Calculated properties

Ni9Al6Si10 (space group R3m) by DFT-r2SCAN -> unit-cell volume (hexagonal axes) 981.8 Å³, number of formula units Z 3
Li₂BaCaSb₂ (space group P-3m1) by MACE-MPA-0 (machine-learned potential) -> unit-cell volume (6 atoms) 167.6 Å³, volume per atom 27.93 Å³
Zr₃Ti₃Ir₂ (space group R32) by DFT-HSE06 -> unit-cell volume (hexagonal axes, 24 atoms) 424.7 Å³
WCoPt (space group Imm2) by HISS -> unit-cell volume 80.04 Å³, number of formula units Z 2
Ta₂W₄Mo (space group R-3m) by PET-MAD-S 1.6 (machine-learned potential) -> unit-cell volume (hexagonal axes, 21 atoms) 345.1 Å³, volume per atom 16.43 Å³
Ag₂SrTa₂Te₇ (space group I4/mmm) by DFT-PBE -> unit-cell volume (Z = 2) 752.6 Å³
LuYTa₂O₈ (space group C2) by SevenNet-l3i5+D3(BJ) (machine-learned potential) -> unit-cell volume (Z = 2) 289.8 Å³
Hf₂Zr₄CO₂ (space group C2/m) by SevenNet-0 (machine-learned potential) -> unit-cell volume 293.8 Å³, number of formula units Z 2, volume per atom 16.32 Å³
BePb₂SnTe₄ (space group P2/m) by DFT-PBEsol -> unit-cell volume 231.5 Å³, number of formula units Z 1
KGaPo₂ (space group I4/mcm) by DFT-r2SCAN -> unit-cell volume (16 atoms) 560.8 Å³
Ca₂C₂S (space group P4/nmm) by DFT-r2SCAN -> unit-cell volume (10 atoms) 189.5 Å³
Y₂MnCo₂ (space group Immm) by HISS (remark: doubtful: it relaxed to a cell whose proportions differ from the given one's by over 8%) -> unit-cell volume (Z = 2) 221.0 Å³
NiCu3O6 (space group Cmmm) by r2SCAN+rVV10 -> unit-cell volume 192.9 Å³, number of atoms in the cell 20
W₃TeS₅ (space group Pnma) by DFT-r2SCAN -> unit-cell volume 749.9 Å³, number of formula units Z 4
KNa₂ErI₆ (space group C2) by r2SCAN+rVV10 -> unit-cell volume 786.0 Å³, number of atoms in the cell 20
Na₂LiInAs₂ (space group Ibam) by r2SCAN+rVV10 -> unit-cell volume 539.0 Å³, number of atoms in the cell 24, volume per atom 22.46 Å³
BaMgF4 (space group Cmcm) by DFT-r2SCAN -> unit-cell volume 340.8 Å³, number of formula units Z 4
Ca₂Pd₁₇ (space group R-3m) by DFT-r2SCAN -> unit-cell volume (hexagonal axes) 958.7 Å³, number of formula units Z 3, volume per atom 16.82 Å³
MnGaSbS (space group R3m) by PET-OMat-S (machine-learned potential) (remark: not the ground state) -> unit-cell volume (hexagonal axes) 310.1 Å³, number of formula units Z 3
titanium orthosilicate (TiSiO₄) (space group Fmmm) by SevenNet-0 (machine-learned potential) -> unit-cell volume 1034 Å³, number of formula units Z 8
In₅As₃PSb (space group P1) by MACE-MPA-0 (machine-learned potential) -> unit-cell volume 301.0 Å³, number of formula units Z 1
lithium nitride hydride (Li₄NH) (space group I4₁/a) by DFT-r2SCAN -> unit-cell volume (24 atoms) 229.4 Å³
Li₂₀Al₄H₇F₂₅ (space group R3) by DFT-r2SCAN -> unit-cell volume (hexagonal axes, Z = 3) 1579 Å³
hexagonal close-packed platinum by CHGNet 0.3.0 (machine-learned potential) -> unit-cell volume (2 atoms) 31.44 Å³, volume per atom 15.72 Å³